We ran r²SCAN on Ti₆Mn₅Au intermetallic (Immm) and found that its Fermi-level density of states g(EF) in the presence of SOC is 0.88 per eV per atom.
When Sr₂Mg intermetallic (P4/mmm) is calculated with r²SCAN, the plasma frequency ωp is 3.41 eV, the RMS Fermi velocity is 4.36 ×10⁵ m/s, the product of electrical resistivity ρ and carrier mean free path λ is 20.5 ×10⁻¹⁶ Ω m², the lowest Drude plasma frequency is 3.05 eV, the plasma frequency along the direction where it is highest is 3.58 eV and the resistivity × MFP along the best axis is 19.7 ×10⁻¹⁶ Ω m².
When TaNi₂TeSe (Pnma) is calculated with r2SCAN+rVV10, the ρ × λ (worst axis) is 376 ×10⁻¹⁶ Ω m².
We ran r²SCAN on BaCaGa2Al2 (P-3m1) and found that its plasma frequency ωp is 2.72 eV, its RMS Fermi velocity is 3.98 ×10⁵ m/s, its product of electrical resistivity ρ and carrier mean free path λ is 29.1 ×10⁻¹⁶ Ω m², its lowest Drude plasma frequency is 2.06 eV, its plasma frequency along the direction where it is highest is 2.99 eV and its resistivity × MFP along the best axis is 25.9 ×10⁻¹⁶ Ω m².
We ran GGA-PBEsol on Mo₄AlGeC₂ (P-6m2) (+2.4% biaxial strain in the (10-10) plane) and found that its cell volume per atom is 13.4 Å3/atom.
We ran r2SCAN+rVV10 with HSE06 band edges on an InSb(110) (F-43m)/CdTe(110) (F-43m) junction and found that its band offset VBM(InSb) − VBM(CdTe) is 0.735 eV and its band offset CBM(InSb) − CBM(CdTe) is -0.339 eV. Experimentally, the interface of InSb with CdTe has a valence band offset of 0.87 eV (in size, (100) face, room temperature deposit, not ordered, abrupt interface, soft X-ray photoemission).
When TiClI₃ (P6₃mc) (at 3 GPa) is calculated with optB88-vdW (remark: without LO-TO splitting), the highest-frequency Γ mode without LO–TO splitting is 457 1/cm.
We ran GGA-PBEsol on HfZrC2 (P4/mmm) and found that its total magnetic moment per atom is 0.00 Bohr magnetons per atom.
When 74.2SnO₂·25.8In₂O₃ glass is calculated with r2SCAN+rVV10 (remark: a learned potential made the glass), the electronic dielectric constant εel is 4.33 and the static relative permittivity is 15.1.
We ran r2SCAN+rVV10 on strontium lanthanum arsenide (SrLa₂As₃) (P-3m1) and found that its G-modulus is 25.0 GPa, its elastic modulus is 65.6 GPa, its Poisson ratio is 0.31, its volumetric mass density is 5.43 g/cm³, its incompressibility K is 58.4 GPa and its A^U is 1.7.
When dehydrated natrolite (Na₂Al₂Si₃O₁₀) (C2) is calculated with r²SCAN, the compression modulus is 44 GPa.
When KCu6P2 (P4/mmm) is calculated with r²SCAN, the compression modulus is 49 GPa.
When SrIn4Sn (P6/mmm) is calculated with r²SCAN, the ρ × λ (worst axis) is 25.3 ×10⁻¹⁶ Ω m².
We ran r2SCAN+rVV10 on Si₂As₁₁ (P2/m) and found that its volumetric mass density is 4.77 g/cm³, its E_compound − E_competing phases is 20 meV atom⁻¹ and its atomization energy per atom is 3.36 eV/atom.
We ran HSE on Y₂TeS (11-20) (P6₃/mmc) (6.0 Å film) and found that its near-Fermi-level density of states (DOS, window half-width ≈ 0.2 eV) is 0.357 states/eV per atom.
When a ZnTe(110) (F-43m)/RbHoSe₂(0001) (R-3m) junction, lattice match 2 is calculated with r2SCAN+rVV10 with HSE06 band edges (remark: 4f levels left out), the band offset VBM(ZnTe) − VBM(RbHoSe₂) is -2.13 eV and the band offset CBM(ZnTe) − CBM(RbHoSe₂) is -2.66 eV.
When titanium telluride (Ti₃Te₇) (C2/m) is calculated with r2SCAN+rVV10, the cell volume per atom is 27.9 Å3/atom.
When electron transport in barium bismuth vanadium oxide (BaBiVO₅) (P-1) is calculated with HSE06+SOC, the Seebeck coefficient α for a doping density of 1e+18/cm³ at 300 K is -658 μV/K, the Seebeck coefficient α for a doping density of 1e+19/cm³ at 300 K is -460 μV/K, the Seebeck coefficient α for a doping density of 1e+20/cm³ at 300 K is -266 μV/K and the Seebeck coefficient α for a doping density of 1e+21/cm³ at 300 K is -97 μV/K.
When magnesium cobalt nickel carbide (MgCo₂NiC) (P4/mmm) is calculated with r²SCAN, the cell volume per atom is 10.9 Å3/atom.
When Mg₄Pd₇Pt intermetallic (P-1) is calculated with r²SCAN, the Fermi-level density of states g(EF) in the presence of SOC is 0.42 per eV per atom.
When ScZnGa₄ intermetallic (Immm) is calculated with r²SCAN, the Sc 3d projected DOS at the Fermi level (states/eV per Sc atom) is 0.51, the Zn 3d projected DOS at the Fermi level (states/eV per Zn atom) is 0.010, the Ga 4s projected DOS at the Fermi level (states/eV per Ga atom) is 0.046 and the Ga 4p projected DOS at the Fermi level (states/eV per Ga atom) is 0.21.
When calcium zirconium oxide (Ca₃Zr₂O₇) (I4/mmm) is calculated with r²SCAN, the computed band gap is 3.66 eV.
When Mn₂TiAl intermetallic (P4/mmm) is calculated with r²SCAN, the total magnetic moment per atom is 0.00 Bohr magnetons per atom.
When Cs3Cd2SnF9 (P-3m1) is calculated with r²SCAN, the electron band mass is 0.53 m0.